1. EuCu4P3 (space group P4/mmm): DFT-PBEsol electronic mean free path λ at T = 300 K weighted by contribution to the current 14 nm, net majority-spin polarisation of the electric current 46 %
2. CoCuAgAl3 (space group I4/mmm): DFT (r2SCAN) volume per atom 13.4 Å3/atom
3. Bi12SiO20 (space group #197): r2SCAN shifted to the HSE06 gap lowest photon energy with direct absorption coefficient α_dir ≥ 10 μm⁻¹ 4.29 eV, 589 nm absorption coefficient due to k-conserving transitions 0.00 per μm, ideal solar cell efficiency for a 0.5 μm thick absorber with direct absorption only 0.0 %
4. CdZn3Se4 (space group #38), Li on the Zn site (Li_Zn), Wyck. 2a, frac. coords. 0 0 0.5: hybrid DFT (HSE06) acceptor level (0/1−) above Ev 0.06 eV, acceptor level (0/1−) below Ec 1.97 eV
5. CoRu4Ir4 (space group I4/mmm): DFT (r2SCAN) magnetization M 0.11 μ_B/atom
6. TiCuGe (space group #129): BLYP computed Eg 0.00 eV
7. MgGa2SnN4 (space group #121): GW (G₀W₀@r2SCAN) computed Eg (direct) 2.62 eV, Z(VBM) 0.77, CBM quasiparticle weight Z 0.81, computed Eg (with SOC) 2.62 eV, computed smallest same-k valence-to-conduction gap with SOC 2.62 eV
8. ScPd8 (space group I4/mmm): DFT (r2SCAN) Sc 3d projected DOS at the Fermi level (states/eV per Sc atom) 0.15, Pd 4d projected DOS at the Fermi level (states/eV per Pd atom) 1.13
9. Tb3WO6(BO3) (space group #173): DFT (r2SCAN) average phonon frequency of the Tb atoms 136 cm⁻¹, average phonon frequency of the W atoms 203 cm⁻¹, average phonon frequency of the B atoms 922 cm⁻¹, average phonon frequency of the O atoms 468 cm⁻¹
10. Cs4AuSF (space group I4mm): r2SCAN+rVV10 E above hull 50 meV per atom, cohesive energy (E_coh) 2.98 eV/atom, crystal density 4.84 g/cm3, E_form (SOC) -1.405 eV/atom
11. Mg2Cd3S4Se (space group #44): DFT-PBEsol εs 8.5
12. Sc2PS (space group R-3m): G₀W₀@r2SCAN G0W0 quasiparticle lifetime of electrons 2 eV above the Fermi level 3.8 fs, G0W0 electron inelastic mean free path at 2 eV 1.2 nm, G0W0 electron inelastic mean free path at 5 eV 0.6 nm, inelastic lifetime τ of 2 eV holes in the G0W0 approximation 17.3 fs, hole IMFP at 2 eV (G0W0) 7.1 nm
13. MgGa2S4 (space group #166): r2SCAN+rVV10 me* (∥ ab) 0.20 m0, electron effective mass along c 0.37 m0
14. Ag2Sn3Se8 (space group #12): r2SCAN+rVV10 average Bader charge of Ag 0.42 e, average Bader charge of Sn 1.35 e, average Bader charge of Se -0.61 e
15. Nb2FeZn (space group #123): DFT-PBEsol computed Eg 0.00 eV
16. CaAuInGa (space group Cmc21): DFT (r2SCAN) N(EF) with SOC 0.27 per eV per atom
17. Ta2W, (001) thin film, around 10 angstroms thick, outermost tantalum swapped out for vanadium: DFT (r2SCAN) electronic DOS in a window of about ±0.2 eV centered on the Fermi energy 1.144 states/eV per atom, electron spin polarization in an energy window around EF 37.42 %, maximum site-projected spin moment 1.550 μB
18. KV3O7 (space group #12): r2SCAN+U (remark: the magnetic order is undecided) magnetization M 0.18 μ_B/atom
19. Sc2CoAl4Ge2 (space group #139), (103) facet, top layer Sc, then Al: DFT (r2SCAN) γ_surf 1.63 J m-2
20. YOBr on CdPSe3: r2SCAN+rVV10 with HSE06 band edges (remark: this method failed a lab check: barrier for holes) valence band offset ΔEv (positive if lower in YOBr) 1.81 eV
21. TlSbBr4 (space group #15): r2SCAN+rVV10 formation enthalpy -0.75 eV/atom
22. Fr2NaGaCl5F (space group I4mm), +1.8% shear strain between [110] and [001]: DFT (r2SCAN) lowest Γ-point phonon frequency excluding acoustic modes (imaginary reported as negative) 26.17 cm⁻¹, average ε∞ 2.827, zero-frequency electronic refractive index (directional average) 1.681
23. NaInTaCl6 (space group #163): r2SCAN+rVV10 volume per atom 28.4 Å3/atom
24. FeSi-type RhSn: r2SCAN + spin-orbit coupling (remark: The undoped crystal's own electrons and holes change the coefficient by 10 μV/K or more up to 10²¹ per cm³ at 300 K, up to 10²¹ at 600 K and up to 10²¹ at 900 K, and the second set's often at heavier doping and lower temperature too. Those values hang on the overlap, and on giving electrons and holes the same relaxation time. HSE06 gives these bands no gap) intrinsic thermopower at 300 K with a scattering rate proportional to the density of states -10 uV/K, intrinsic thermopower at 600 K with a scattering rate proportional to the density of states -34 uV/K, intrinsic thermopower at 900 K with a scattering rate proportional to the density of states -44 uV/K